Simulation summary

La$_4$SrTe$_5$ (space group I4/mmm), (100) surface plane, 9.1 Å film by AM05 → electronic density of states near the Fermi level (within about 0.2 eV) 0.682 states/eV per atom
PtRh (space group I4$_1$/amd) by HSE06 hybrid DFT → electronic density of states near the Fermi level (within about 0.2 eV) 1.128 states/eV per atom, average Fermi velocity 4.732 10⁵ m/s
AgAl$_6$Cu$_2$Ni (space group P3m1), (11$\bar{2}$0) surface plane, 8.3 Å film by DFT (PBEsol) → electronic density of states near the Fermi level (within about 0.2 eV) 0.263 states/eV per atom
Al$_2$Mo (space group P4/mmm) by rev-vdW-DF2 → electronic density of states near the Fermi level (within about 0.2 eV) 0.499 states/eV per atom, average Fermi velocity 4.185 10⁵ m/s
Li2CaAg2P2 (space group R-3m), -2.4% biaxial strain in the (10-10) plane by r2SCAN meta-GGA → electronic density of states near the Fermi level (within about 0.2 eV) 0.071 states/eV per atom, E(ε) − E(0) 7.680 meV atom⁻¹, average in-plane stress (tensile positive) -2.840 GPa
Al$_4$NiRh$_2$ (space group R$\bar{3}$m), (11$\bar{2}$0) surface plane, 10.3 Å film by r2SCAN meta-GGA → electronic density of states near the Fermi level (within about 0.2 eV) 0.417 states/eV per atom
As$_3$Mo$_2$ (space group C2/m), -1% uniaxial strain along [001] by DFT (PBEsol) → electronic density of states near the Fermi level (within about 0.2 eV) 0.402 states/eV per atom, E(ε) − E(0) 1.028 meV atom⁻¹, axial stress under uniaxial loading (tensile positive) -1.853 GPa
Li$_3$Zn (space group I4/mmm) by DFT-LDA → electronic density of states near the Fermi level (within about 0.2 eV) 0.378 states/eV per atom, average Fermi velocity 8.340 10⁵ m/s
CoTa (space group R$\bar{3}$m) by vdW-DF-C09 → electronic density of states near the Fermi level (within about 0.2 eV) 1.526 states/eV per atom, average Fermi velocity 2.976 10⁵ m/s, spin polarization around the Fermi energy -15.19 %, maximum site-projected spin moment 0.688 μ_B
Al$_2$HfV (space group I4/mmm) by MS2 → electronic density of states near the Fermi level (within about 0.2 eV) 0.555 states/eV per atom, average Fermi velocity 4.234 10⁵ m/s
BaIrGa2 (space group Cmcm) by BEEF-vdW (remark: doubtful) → electronic density of states near the Fermi level (within about 0.2 eV) 0.514 states/eV per atom
AlMo$_2$Ti (space group Ama2) by WC → electronic density of states near the Fermi level (within about 0.2 eV) 1.092 states/eV per atom
AlGa$_2$Ir$_3$ (space group P4/mmm), +1.5% biaxial strain in the (001) plane, other dimensions held by DFT (PBEsol) (remark: doubtful: the average over energy may be far from the value at the Fermi level itself, and can even change the other way) → electronic density of states near the Fermi level (within about 0.2 eV) 0.436 states/eV per atom
HfTiAu2 (space group C2/m), +1.2% uniaxial strain along [100] by HSE06 hybrid DFT → electronic density of states near the Fermi level (within about 0.2 eV) 0.315 states/eV per atom, spin polarization around the Fermi energy -1.42 %, maximum site-projected spin moment 1.305 μ_B
Si$_4$SrY (space group I$\bar{4}$m2), on the lattice of SrYAl4 by r2SCAN meta-GGA → electronic density of states near the Fermi level (within about 0.2 eV) 0.429 states/eV per atom
Ag$_2$CdGeS$_2$Te$_2$ (space group Fmm2) by optB88-vdW → electronic density of states near the Fermi level (within about 0.2 eV) 0.079 states/eV per atom
Ba$_2$CuPt$_3$Sn$_4$ (space group P$\bar{4}$m2), at 0.5 GPa by DFT (PBEsol) → electronic density of states near the Fermi level (within about 0.2 eV) 0.503 states/eV per atom
IrLaRhSb$_2$ (space group P4/nmm) by DFT (PBEsol) → electronic density of states near the Fermi level (within about 0.2 eV) 0.756 states/eV per atom
Al$_3$Co$_4$Ge (space group P4/mmm), -3% biaxial strain in the (001) plane by DFT-LDA → electronic density of states near the Fermi level (within about 0.2 eV) 0.637 states/eV per atom, maximum site-projected spin moment 0.003 μ_B
Pd$_3$Rh$_2$ (space group R$\bar{3}$m), at 6 GPa by rSCAN → electronic density of states near the Fermi level (within about 0.2 eV) 1.644 states/eV per atom
Ba3MgN (space group Pm-3m) by DFT (PBEsol) → electronic density of states near the Fermi level (within about 0.2 eV) 1.036 states/eV per atom, shear modulus (VRH average) 16.56 GPa, Young's modulus E in the Hill approximation 41.60 GPa, elastic stiffness constant C$_{11}$ 48.96 GPa, elastic stiffness constant C$_{12}$ 18.14 GPa, elastic stiffness constant C$_{44}$ 17.38 GPa
HfTiGe4 (space group C2/m), (110) surface, 8.9 Å film by HSE06 hybrid DFT → electronic density of states near the Fermi level (within about 0.2 eV) 0.386 states/eV per atom
VW (space group Pm-3m) by HSE06 hybrid DFT → electronic density of states near the Fermi level (within about 0.2 eV) 0.707 states/eV per atom, average Fermi velocity 6.595 10⁵ m/s
Ag2ZnPbTe4 (space group I-42m), at 3 GPa by r2SCAN meta-GGA → electronic density of states near the Fermi level (within about 0.2 eV) 0.251 states/eV per atom